At the PBEsol level, ordered Ge₀.₅SiSn₀.₅C (Imm2, orthorhombic) shows a cell volume V of 176.6 Å³ and a number of atoms in the cell of 12.

According to r²SCAN, NaCeS2 (R-3m) has a conventional cell volume (hexagonal axes, 12 atoms) of 298.8 Å³.